Simulation summary

hybrid DFT (HSE06) run on ordered TlI0.5Br0.5 (No. 225) finished: theoretical least direct gap = 2.39 eV
hybrid DFT (HSE06) run on AgInTeSe (No. 24) finished: theoretical band gap = 0.93 eV
r2SCAN+D4 run on CuNbF6 (No. 148) finished: formation energy = -2.83 eV per atom
DFT (r2SCAN) run on LiPaO3 (Pmmn) finished: formation energy = -3.37 eV per atom
MACE-MPA-0 (machine-learned potential) run on PdNiSi2(100) (No. 31), 6.8 Å thick film finished: surface energy = 1.53 J/m²
DFT (PBEsol) run on zinc blende beryllium selenide (No. 216) finished: theoretical band gap = 2.46 eV; vs experiment: band gap 4.3 eV (adamantine, 300 K)
r2SCAN's bands fitted to HSE06's (with spin-orbit coupling) run on SrAgSb (No. 194), temperature: 600, bands: hse06, carriers: electrons, doping: 19 finished: band gap of the bands used, in HSE06 with spin-orbit coupling = 0.30 eV
DFT (PBEsol) run on B2 YRh (No. 221) finished: elastic constant C44 = 40.75 GPa, Poisson's ratio (Hill average) = 0.358, longitudinal speed of sound in a polycrystal = 4.569 km/s, transverse speed of sound in a polycrystal = 2.146 km/s, elastic Debye temperature = 267.9 K
PBE+D3(BJ) run on 1T-tin(IV) sulfide, two-dimensional crystal, number of layers: 1 finished: cleavage energy = 0.32 J/m²
DFT (PBEsol) run on GeSi5 (No. 6), shear strain of +2.4% between the [010] and [001] directions finished: theoretical smallest direct gap = 0.450 eV
DD-r2SCANH with spin-orbit coupling run on KNbW2Se6 (No. 189) finished: theoretical band gap = 1.48 eV
PBE+U linear response, mean field run on Mn2GeRuO6 (No. 146), transition: Curie finished: mean-field Curie temperature by linear response = 391 K
r2SCAN+rVV10 run on Ta3NiSe (No. 129) finished: density = 13.13 g/cm³, energy above competing phases = 242 meV/atom, cohesive energy = 6.74 eV/atom, states at Fermi level = 0.71 per eV per atom
hybrid DFT (HSE06) run on PdHfF8 (No. 12) finished: theoretical least direct gap = 2.92 eV
DFT (r2SCAN) run on Pd13Tl3 (No. 123) finished: volume = 16.1 Å³ per atom
PBE+D3(BJ) run on MoSTe (No. 186), two-dimensional crystal, 3 monolayers finished: cleavage energy = 0.85 J/m²